| compound | symmetry | theory | result |
|---|---|---|---|
| Cu9SbAs2S12 | I-42m | r²SCAN | conventional cell volume 889.4 Å³; number of atoms in the cell 48 |
| AlGa4PAs4 | R3m | GGA-PBEsol | conventional cell volume (hexagonal axes) 665.8 Å³; number of formula units Z 3 |